Calculated properties

r2SCAN run on CsLiCN2 (P2/c) finished: minimum C–N interatomic distance = 1.23 Å, minimum Li–N interatomic distance = 2.11 Å, minimum Cs–N interatomic distance = 3.12 Å